Calculated properties

We ran PBEsol on Hf$_4$AlC$_2$Te in P-6m2, #187 and found that its cell volume V (Z = 1) is 133.3 Å³ and its volume per atom is 16.66 Å³.

When NbMnAuSnSi in P2$_1$/m, #11 is calculated with r2SCAN, the conventional cell volume (Z = 8) is 719.2 Å³ and the volume per atom is 17.98 Å³.

When SiSn in I-4m2, #119 is calculated with LDA, the unit cell volume is 82.33 Å³ and the number of formula units Z is 2.

When Ni$_3$Fe$_4$ in C2/m, #12 is calculated with r2SCAN, the unit cell volume is 162.6 Å³ and the number of formula units Z is 2.

We ran optB88-vdW on InAs in P6$_3$/mmc, #194 and found that its unit cell volume (Z = 2) is 97.06 Å³.

We ran LAK on Li2AuSn in F-43m and found that its cell volume V (Z = 4) is 283.9 Å³.

We ran r2SCAN on Na$_4$VO$_4$ in P-1, #2 and found that its unit cell volume (18 atoms) is 244.1 Å³.

When Tl$_2$AgCuF$_6$ in Fm-3m, #225 is calculated with r2SCAN, the cell volume is 608.4 Å³ and the number of atoms in the cell is 40.

When NiAs-type MgTe in P6$_3$/mmc, #194 is calculated with HSE06, the conventional cell volume (Z = 2) is 104.1 Å³.

When Ni$_2$In$_2$O$_5$ in P1, #1 is calculated with r2SCAN+U, the unit cell volume (Z = 6) is 607.0 Å³ and the volume per atom is 11.24 Å³.

When CaEu$_2$V$_2$O$_8$ in R-3m, #166 is calculated with r2SCAN, the unit-cell volume (hexagonal axes) is 523.4 Å³ and the number of formula units Z is 3.

When C$_2$H$_6$N$_4$S$_2$ in C2/c, #15 is calculated with r2SCAN+rVV10, the unit cell volume is 1205 Å³ and the number of atoms in the cell is 112.